Q: What does r2SCAN+SOC give for holes in OsSbTe (space group P21/c) (remark: The undoped crystal's own electrons and holes change the coefficient by 10 μV/K or more up to 10¹⁹ per cm³ at 900 K, and the second set's often at heavier doping and lower temperature too. Those values hang on the gap, and on giving electrons and holes the same relaxation time. r2SCAN usually makes a gap too narrow. HSE06 gives these bands a gap of 1.34 eV)?
A: The maximum S²σ/τ at 300 K is 17 ×10¹⁰ W/(m K² s), the maximum S²σ/τ at 600 K is 33 ×10¹⁰ W/(m K² s) and the maximum S²σ/τ at 900 K is 39 ×10¹⁰ W/(m K² s).

Task: estimate the HSE06+SOC result for positive charge carriers (holes) in Sr₂InTaO₆ (space group I4/m).
Answer: maximum S²σ/τ at 300 K 40 ×10¹⁰ W/(m K² s), maximum S²σ/τ at 600 K 49 ×10¹⁰ W/(m K² s) and maximum S²σ/τ at 900 K 52 ×10¹⁰ W/(m K² s)